First-principles data

formula, symmetry, system, functional, remark, result, experiment
"melt-quenched amorphous Si–B–Sr–O (30.2 at.% Si, 2.1 at.% B, 2.1 at.% Sr and 65.6 at.% O)", -, -, r²SCAN+rVV10, a learned potential made the glass, density 2.362 g/cm³; Young's modulus 64.875 GPa; mean coordination of the cations 4.108; mean bond length 1.711 Å; formation energy -2.963 eV/atom, -
BaAl₃Si, I4mm, -, r²SCAN+rVV10, -, density 3.67 g/cm³; energy above competing phases 42 meV/atom; cohesive energy 3.95 eV/atom; states at Fermi level 0.32 per eV per atom, -
ScZr₃B₈, P6/mmm, -, r2SCAN, -, density 5.49 g/cm³; energy above competing phases -3 meV/atom; cohesive energy 6.92 eV/atom; states at Fermi level 0.14 per eV per atom, -
Ti₈C₄N, R3̄m, -, r2SCAN, -, density 4.68 g/cm³; energy above competing phases 15 meV/atom; cohesive energy 6.61 eV/atom; states at Fermi level 0.39 per eV per atom, -
ordered Ba₀.₅Ca₀.₅S, R3̄m, -, r2SCAN, -, density 3.60 g/cm³; cohesive energy 4.90 eV/atom, -
Hf₂Ru₆C, Fm3̄m, -, r2SCAN, -, density 12.82 g/cm³; mean distance to the nearest neighbour 2.218 Å; lattice constant a 7.965 Å; mean distance from the Ru site to its first shell of neighbours 2.047 Å, -
amorphous Si89La11 oxynitride with 6% N, -, -, r²SCAN+rVV10, a learned potential made the glass, density 2.865 g/cm³; Young's modulus 76.918 GPa; mean coordination of the cations 4.248; mean bond length 1.778 Å; formation energy -2.923 eV/atom, -
YCo₂Si₂, I4/mmm, -, r2SCAN, -, density 6.04 g/cm³; energy above competing phases -95 meV/atom; states at Fermi level 0.44 per eV per atom, -
Zn4Te3Se, P-43m, -, r2SCAN, -, density 5.55 g/cm³; energy above competing phases 18 meV/atom; cohesive energy 2.52 eV/atom, -
"melt-quenched amorphous La–Zr–Hf–O (30.8 at.% La, 5 at.% Zr, 2.7 at.% Hf and 61.5 at.% O)", -, -, r²SCAN+rVV10, a learned potential made the glass, density 6.37 g/cm³, -
ordered Sr₂Ag₃Al₀.₅Ga₀.₅, Fmm2, -, r2SCAN, -, density 5.734 g/cm³; mean distance to the nearest neighbour 2.904 Å; lattice constant a 8.249 Å; lattice constant b 9.464 Å; lattice constant c 16.24 Å; mean distance from the Ag site to its 3 nearest neighbours 2.748 Å, -
V4AuC2Sb, P-6m2, -, r2SCAN, -, density 8.73 g/cm³, -
NaMnScO₃, R3m, -, r²SCAN+U, -, density 3.91 g/cm³; energy above competing phases 17 meV/atom, -
KAsO₃, P1̄, -, r2SCAN, -, density 3.06 g/cm³; energy above competing phases -20 meV/atom; cohesive energy 4.12 eV/atom, -
La2Zn2S5, Pbam, no spin, r²SCAN+rVV10, -, density 4.88 g/cm³; cohesive energy 4.81 eV/atom, -
CaNi, Cmcm, -, r2SCAN, -, density 3.75 g/cm³; energy above competing phases 47 meV/atom; cohesive energy 3.44 eV/atom; states at Fermi level 0.50 per eV per atom, -
Ir₂SiO₇, R3̄m, -, r²SCAN+rVV10, -, density 7.06 g/cm³; energy above competing phases 308 meV/atom; cohesive energy 5.20 eV/atom, -
MnN, Fm-3m, no spin, r2SCAN, -, density 7.23 g/cm³; cohesive energy 3.85 eV/atom; states at Fermi level 1.357 per eV per atom, -
Cu3MoO3, Amm2, -, r2SCAN, -, density 6.09 g/cm³; energy above competing phases 54 meV/atom; cohesive energy 4.83 eV/atom; states at Fermi level 0.21 per eV per atom, -
CaCu5-type YCo₅, -, -, r2SCAN, -, density 7.72 g/cm³; energy above competing phases 23 meV/atom; cohesive energy 4.68 eV/atom, density 7.69 g/cm³ (hexagonal)
CrGeAsO, Pmc21, -, r2SCAN, -, density 5.38 g/cm³, -
Y₄MgCu, F4̄3m, -, r2SCAN, -, density 4.43 g/cm³, -
"melt-quenched amorphous Al–Ca–Si–O (21.8 at.% Al, 14.6 at.% Ca, 5.4 at.% Si and 58.2 at.% O)", -, -, r²SCAN+rVV10, a learned potential made the glass, density 2.890 g/cm³; Young's modulus 96.639 GPa; mean coordination of the cations 4.839; mean bond length 2.033 Å; formation energy -3.253 eV/atom, -
Ba2NdAlO5, P21, -, r²SCAN+rVV10, -, density 5.89 g/cm³; energy above competing phases 13 meV/atom, -